Computed values

According to DFT (r2SCAN), Na₃Ce₃TiS₈ [R3̄m] has a magnetisation of 0.093 T and a spin polarisation at Fermi level of 99 %.
According to DFT (r2SCAN), Tc3Ru [P63/mmc] has a reflectance (450 nm) of 68 %, a reflectance (550 nm) of 61 %, a reflectance (633 nm) of 62 % and a reflectance (650 nm) of 62 %.
At the r²SCAN+rVV10 level, YbPdBi [F4̄3m] shows a formation energy of -0.88 eV per atom.
According to DFT (r2SCAN), KFeVS₃ [P2₁/m] has a mean Bader charge (K) of 0.83 e, a mean Bader charge (Fe) of 0.91 e, a mean Bader charge (V) of 1.48 e and a mean Bader charge (S) of -1.07 e.
According to DFT (r2SCAN), BaSr3Zr4O12 [Pm] (remark: signs depend on the cell's orientation) has a Pockels coefficient (r33) of 1.21 pm/V, a Pockels coefficient (r11) of -1.12 pm/V, a Pockels coefficient (r42) of 0.59 pm/V, a Pockels coefficient (r51) of 0.54 pm/V, a Pockels coefficient (r31) of 0.48 pm/V and a Pockels coefficient (r62) of 0.30 pm/V.
At the optB88-vdW level, a neutral vacancy on the Ga sublattice (8-fold site) in CaIrGa₃ [I4mm] (supercell size: 25 atoms) shows a density of states within about 0.4 eV of the Fermi level of 0.495 states/eV per atom.
According to HSE06 + SOC, holes in CsAuTe [Pmma] has a Seebeck coefficient at 300 K (doping 1e+18 per cm³) of 456 μV/K, a Seebeck coefficient at 300 K (doping 1e+19 per cm³) of 265 μV/K, a Seebeck coefficient at 300 K (doping 1e+20 per cm³) of 116 μV/K and a Seebeck coefficient at 300 K (doping 1e+21 per cm³) of 28 μV/K.
According to B3LYP, Ba₃MoN₄ [Pbca] has a calculated band gap of 3.16 eV.